DFT results

[HISS] Sc4IrCu2In [R-3m]: density of states within about 0.4 eV of the Fermi level = 0.456 states/eV per atom
[HSE] Cu2HgSiTe2Se2 [Fmm2]: calculated band gap = 0.7 eV
[r²SCAN] ScMgZr2C [P4/mmm]: absorption of a small sphere in water (400 to 700 nm) = 15 μm²/μm³, absorption of a small sphere in water (700 to 1350 nm) = 5.6 μm²/μm³
[r²SCAN+U] MgFeP2O7 [P-1], temperature: 300 K: lattice thermal conductivity within one 100 nm grain (a) = 4.6 W/(m K), lattice thermal conductivity within one 100 nm grain (b) = 3.1 W/(m K), lattice thermal conductivity within one 100 nm grain (c) = 3.6 W/(m K)